natrochalcite-type Cu2RbH3Se2O10 | r²SCAN+U | quadrupole coupling size (Cu) 108 MHz | highest NQR line (Cu) 54.8 MHz | field gradient Vzz (Se) -5.17 ×10²¹ V/m² | field gradient's asymmetry (Se) 0.83